Computed values

With EAM (force field), we obtain for Co4Pt3Pd (Pmmm) a conventional cell volume of 103.3 Å³ and a number of atoms in the cell of 8. With r²SCAN, we obtain for Ba2NiPt6P (R-3m) a conventional cell volume (hexagonal axes) of 621.0 Å³, a number of formula units Z of 3 and a volume per atom of 20.70 Å³. With r2SCAN+D3(BJ)-ATM, we obtain for Sc3BiSe4Cl4 (Cm) a conventional cell volume of 637.5 Å³, a number of atoms in the cell of 24 and a volume per atom of 26.56 Å³. Calculations on Mg$_5$Cd$_2$Se$_7$ (Immm) with r²SCAN yield a conventional cell volume (Z = 2) of 595.1 Å³ and a volume per atom of 21.26 Å³.